Simulation summary

GGA-PBE predicts that Pb3Sn2S4Se (space group Cm) has a cell volume (Z = 2) of 537.7 Å³ and a volume per atom of 26.89 Å³.

GGA-PBE gives rock-salt calcium monotelluride a volume of the unit cell (8 atoms) of 260.8 Å³.

r2SCAN meta-GGA gives Zr5InSb3 (space group P6_3/mcm) a unit cell volume (18 atoms) of 395.3 Å³ and a volume per atom of 21.96 Å³.

PET-OMat-S (machine-learned potential) predicts that NiAg7 (space group Fmmm) has a unit cell volume of 540.6 Å³, a number of formula units Z of 4 and a volume per atom of 16.89 Å³.

MACE-MPA-0 (machine-learned potential) gives Ca3Co4Ga2 (space group C2/m) a unit cell volume of 343.0 Å³, a number of formula units Z of 2 and a volume per atom of 19.06 Å³.

PET-OMat-S (machine-learned potential) predicts that Ag2PdSn (space group P3m1) has a volume of the unit cell of 76.86 Å³ and a number of formula units Z of 1.

PET-MAD-S 1.6+D3(BJ) (machine-learned potential) predicts that C20H8S2 (space group P2_1/c) (remark: doubtful: it relaxed to a cell whose proportions differ from the given one's by over 8%) has a volume of the unit cell (60 atoms) of 638.1 Å³ and a volume per atom of 10.63 Å³.

r2SCAN+U gives CrICl (space group C2/c) a cell volume of 712.1 Å³ and a number of formula units Z of 8.

SevenNet-0 (machine-learned potential) predicts that SiGeO4 (space group Cmmm) has a cell volume (12 atoms) of 106.4 Å³.

r2SCAN+rVV10 predicts that C17H15BrN2O3 (space group P-1) has a volume of the conventional unit cell (76 atoms) of 772.9 Å³.

r2SCAN+rVV10 predicts that Y6PTe3S2 (space group C2/m) has a unit-cell volume of 601.9 Å³, a number of atoms in the cell of 24 and a volume per atom of 25.08 Å³.

r2SCAN meta-GGA predicts that SrPd3Be2 (space group P6/mmm) has a volume of the unit cell (6 atoms) of 94.02 Å³.

r2SCAN meta-GGA gives NbMoCSi (space group Pmm2) a unit cell volume of 54.70 Å³ and a number of atoms in the cell of 4.

GGA-PBEsol predicts that cesium manganese triiodide (space group P6_3/mmc) has a cell volume V of 364.4 Å³, a number of atoms in the cell of 10 and a volume per atom of 36.44 Å³.

r2SCAN meta-GGA predicts that Sm2GaTe (space group R-3m) has a unit cell volume (hexagonal axes, Z = 3) of 349.8 Å³.

SevenNet-l3i5 (machine-learned potential) predicts that manganese silicon nitride (space group R-3m) (remark: not the ground state; doubtful: it relaxed to a cell whose proportions differ from the given one's by over 8%) has a volume of the unit cell (hexagonal axes) of 133.4 Å³ and a number of atoms in the cell of 12.

DFT-LDA predicts that Nb2Pb (space group I4/mmm) has a unit cell volume (6 atoms) of 115.4 Å³.

r2SCAN meta-GGA gives Sr2PuO5 (space group C2/c) a unit cell volume of 511.4 Å³ and a number of formula units Z of 4.

r2SCAN meta-GGA gives Sr2Cu3ZnAs4 (space group P-4m2) a unit-cell volume (Z = 1) of 191.0 Å³.

AM05 predicts that half-Heusler ErPdBi has a cell volume V of 285.4 Å³ and a number of atoms in the cell of 12.

r2SCAN meta-GGA predicts that Rb2AgYF6 (space group P2_1/c) has a cell volume (Z = 2) of 370.2 Å³.

GGA-PBEsol gives MnFe5Ga4 (space group P4/mmm) a unit-cell volume of 116.0 Å³ and a number of atoms in the cell of 10.

GGA-PBEsol gives Pt5ZnAl2 (space group Cmmm) a cell volume of 229.1 Å³ and a number of formula units Z of 2.

r2SCAN meta-GGA gives MgHfRuIr (space group F-43m) a unit cell volume of 254.1 Å³ and a number of atoms in the cell of 16.

GGA-PBEsol predicts that K2HgSe (space group Fm-3m) has a volume of the conventional unit cell of 484.0 Å³ and a number of formula units Z of 4.

r2SCAN+rVV10 predicts that BaPb(CO3)2 (space group R3m) has a unit-cell volume (hexagonal axes, 30 atoms) of 408.0 Å³.

DFT-LDA gives CGeSi4 (space group Imm2) a unit cell volume of 195.5 Å³ and a number of formula units Z of 2.

GGA-PBEsol gives NaCdCl3 (space group R-3) a unit cell volume (hexagonal axes, 30 atoms) of 732.8 Å³ and a volume per atom of 24.43 Å³.

r2SCAN+U predicts that Cs2NiO2 (space group I4/mmm) has a conventional cell volume (10 atoms) of 262.9 Å³ and a volume per atom of 26.29 Å³.

PET-MAD-S 1.6 (machine-learned potential) gives CdAg (space group Pm-3m) a unit cell volume of 37.53 Å³ and a number of atoms in the cell of 2.

rev-vdW-DF2 gives BiInOS2 (space group P4/nmm) a unit cell volume (10 atoms) of 200.1 Å³.

GGA-PBEsol predicts that RhIn2 (space group Cmc21) has a unit cell volume of 260.7 Å³ and a number of formula units Z of 4.